1. Fe4Co3Ni (Pmmm): PET-OMat-S (machine-learned potential) conventional cell volume 91.80 Å³, number of atoms in the cell 8
2. trigonal Ga2Zn2O5 (P-3m1): r2SCAN+rVV10 unit cell volume 91.69 Å³, number of formula units Z 1, volume per atom 10.19 Å³
3. hexagonal HfZrN2 (P-6m2): PET-OMAD-S (machine-learned potential) unit cell volume 46.13 Å³, number of formula units Z 1
4. MgZn3Te4 (P-43m): r2SCAN+D4 conventional cell volume 235.9 Å³, number of formula units Z 1
5. alpha-Cs2CdI4 (P21/m): DFT-PBEsol volume of the conventional unit cell 665.4 Å³, number of atoms in the cell 14
6. rock-salt SnS (Fm-3m): DFT-PBEsol volume of the unit cell 189.2 Å³, number of atoms in the cell 8
7. hexagonal Nb3Zr3VBi2 (P-62m): HSE12 cell volume 185.3 Å³, number of formula units Z 1
8. Na2O2 (P-62m): r2SCAN+D4 volume of the unit cell 144.6 Å³, number of atoms in the cell 12
9. FePd7 (I4/mmm): PET-OMat-S (machine-learned potential) unit cell volume (Z = 2) 239.5 Å³, volume per atom 14.97 Å³
10. cubic K3GaH6 (Fm-3m): r2SCAN+D3(BJ) volume of the unit cell (Z = 4) 593.3 Å³
11. orthorhombic CaO2 (Cmcm): DFT-r2SCAN unit cell volume (12 atoms) 167.8 Å³, volume per atom 13.98 Å³
12. cubic TaMo (Fd-3m): r2SCAN+SOC volume of the conventional unit cell 266.2 Å³, number of formula units Z 8
13. CsCl-type TlY (Pm-3m): DFT (LDA) cell volume (Z = 1) 50.36 Å³
14. trigonal IrV3O9 (P-31c): DFT-r2SCAN volume of the conventional unit cell (Z = 4) 924.0 Å³
15. rhombohedral Y2Cu2CdTe5 (R3m): DFT-PBE cell volume V (hexagonal axes, 30 atoms) 900.0 Å³, volume per atom 30.00 Å³
16. orthorhombic PbHg2S2Se (Cmc21): DFT-HSE06 volume of the conventional unit cell 716.4 Å³, number of atoms in the cell 24, volume per atom 29.85 Å³